Calculated properties

compound	symmetry	method	result
K₂(ClF₄)(HF₂)	P1̄, triclinic	r²SCAN + spin-orbit coupling	spin splitting of the valence band 0.00 meV; k-linear spin-splitting coefficient of the valence band 0.00 eV Å; conduction-electron spin splitting 0.00 meV; spin-splitting strength α in the conduction band 0.00 eV Å
SiP	P3̄m1, trigonal	r²SCAN + spin-orbit coupling	spin splitting of the valence band 0.00 meV; k-linear spin-splitting coefficient of the valence band 0.00 eV Å; conduction-electron spin splitting 0.00 meV; spin-splitting strength α in the conduction band 0.00 eV Å
BaAg₂PbCl₆	R3, rhombohedral	r²SCAN + spin-orbit coupling	spin splitting of the valence band 3 meV; k-linear spin-splitting coefficient of the valence band 0.09 eV Å; conduction-electron spin splitting 47 meV; spin-splitting strength α in the conduction band 0.30 eV Å
NaAgAl₂S₄	I4̄2m, tetragonal	r²SCAN + spin-orbit coupling	spin splitting of the valence band 0.00 meV; conduction-electron spin splitting 0.00 meV
KNaBeCl₄	P2₁/m, monoclinic	r²SCAN + spin-orbit coupling	spin splitting of the valence band 0.00 meV; k-linear spin-splitting coefficient of the valence band 0.00 eV Å; conduction-electron spin splitting 0.00 meV; spin-splitting strength α in the conduction band 0.00 eV Å
Y₃CuSe₆	P2₁/m, monoclinic	r²SCAN + spin-orbit coupling	spin splitting of the valence band 0.00 meV; k-linear spin-splitting coefficient of the valence band 0.00 eV Å; conduction-electron spin splitting 0.00 meV; spin-splitting strength α in the conduction band 0.00 eV Å
C₁₈H₁₃AuFP	P1̄, triclinic	r²SCAN + spin-orbit coupling	spin splitting of the valence band 0.00 meV; k-linear spin-splitting coefficient of the valence band 0.00 eV Å; conduction-electron spin splitting 0.00 meV; spin-splitting strength α in the conduction band 0.00 eV Å
CsK₃Ag₂P₂	Pm, monoclinic	r²SCAN + spin-orbit coupling	spin splitting of the valence band 3 meV; conduction-electron spin splitting 0.00 meV; spin-splitting strength α in the conduction band 0.16 eV Å